Ge1 Ru2 Ti1 (Fm-3m); LAK; calculated excess of the least direct gap over the band gap in LAK: 0.38 eV